Calculations on ZnCu$_{2}$ intermetallic (Fd$\bar{3}$m) with HSE12s yield a unit-cell volume of 327.5 Å³ and a number of formula units Z of 8. Calculations on the hafnium niobium chromium nitride HfNb$_{5}$CrN$_{7}$ (I4mm) with MACE-MPA-0 (machine-learned potential) yield a unit-cell volume of 305.9 Å³ and a number of atoms in the cell of 28.